DFT results

When Ga2NSb (space group P-4m2) is calculated with PET-OMAD-S (machine-learned potential), the cell volume (4 atoms) is 74.59 Å³.
When Lu6PdGe2Si8 (space group Pmm2) is calculated with DFT (r2SCAN), the cell volume is 316.2 Å³ and the number of formula units Z is 1.
We ran DFT (PBEsol) on rubidium fluorosilicate (space group P-3m1) and found that its conventional cell volume is 136.0 Å³ and its number of atoms in the cell is 9.
When Sr4Bi2S (space group I4/mmm) is calculated with r2SCAN+SOC, the conventional cell volume is 531.9 Å³, the number of atoms in the cell is 14 and the volume per atom is 37.99 Å³.
We ran r2SCAN+rVV10 on CsZr5N6 (space group P-3m1) and found that its unit cell volume is 164.3 Å³ and its number of formula units Z is 1.
When TlSrF3 (space group Pm-3m) is calculated with DFT (PBEsol) (remark: doubtful: two programs disagree under PBEsol), the volume of the conventional unit cell is 103.3 Å³ and the number of formula units Z is 1.
When LiSrNpN3 (space group Cmcm) is calculated with DFT (r2SCAN), the unit cell volume (Z = 4) is 329.5 Å³.
When AlB7As8 (space group Pmm2) is calculated with GFN1-xTB (tight binding) (remark: doubtful: it relaxed to a cell whose proportions differ from the given one's by over 8%), the volume of the unit cell (16 atoms) is 277.2 Å³.
We ran r2SCAN+rVV10 on BaSe2S (space group P21) and found that its conventional cell volume (8 atoms) is 214.3 Å³ and its volume per atom is 26.79 Å³.
When PtNiSi2 (space group Pmn21) is calculated with DFT (PBE), the volume of the conventional unit cell (8 atoms) is 111.1 Å³.
When Pt5NiSb (space group P4/mmm) is calculated with PET-OMat-S (machine-learned potential), the unit-cell volume (7 atoms) is 117.4 Å³.
When In2Ga2SbAs3 (space group R3m) is calculated with SevenNet-0+D3(BJ) (machine-learned potential), the volume of the conventional unit cell (hexagonal axes, 24 atoms) is 649.4 Å³.
When Fe5Ge (space group P-3m1) is calculated with DFT (r2SCAN), the unit cell volume is 71.82 Å³, the number of formula units Z is 1 and the volume per atom is 11.97 Å³.
We ran r2SCAN+rVV10 on BeSbF5 (space group P1) and found that its unit cell volume (Z = 2) is 193.8 Å³ and its volume per atom is 13.84 Å³.
We ran DFT (PBE) on CsRbBr2 (space group R-3m) and found that its cell volume (hexagonal axes) is 561.8 Å³ and its number of atoms in the cell is 12.
When Lu4CNO2 (space group I4/mmm) is calculated with DFT (r2SCAN), the volume of the unit cell (Z = 2) is 213.3 Å³.
When Ag3RuCl6 (space group P2/m) is calculated with r2SCAN+rVV10, the unit cell volume (80 atoms) is 1675 Å³.
When CdI2-type magnesium chloride is calculated with PBE+D4, the unit cell volume is 67.04 Å³ and the number of formula units Z is 1.
We ran DFT (PBEsol) on Ti3VO8 (space group C2/m) and found that its volume of the conventional unit cell is 243.9 Å³, its number of formula units Z is 2 and its volume per atom is 10.16 Å³.
We ran DFT (PBE) on ferroelectric lithium niobate (space group R3c) and found that its unit cell volume (hexagonal axes, Z = 6) is 325.6 Å³.
We ran PET-OMat-S (machine-learned potential) on Nb2Ge (space group P-3m1) and found that its cell volume is 55.45 Å³ and its number of formula units Z is 1.
We ran r2SCAN+D3(BJ) on niobium disulfide (space group R3m) and found that its cell volume V (hexagonal axes) is 343.5 Å³ and its number of atoms in the cell is 18.
We ran SCAN+rVV10 on Hf2ZnAl3 (space group R-3m) and found that its cell volume (hexagonal axes) is 296.2 Å³, its number of formula units Z is 3 and its volume per atom is 16.46 Å³.
When defect chalcopyrite zinc gallium selenide is calculated with hybrid DFT (HSE06), the cell volume is 343.0 Å³ and the number of atoms in the cell is 14.